1. RbAg3TiSe4 (P-43m): r²SCAN + SOC SOC-corrected r2SCAN band gap 1.52 eV
2. LaAg(SeO4)2 (P-1): r²SCAN + SOC SOC-corrected r2SCAN band gap 2.80 eV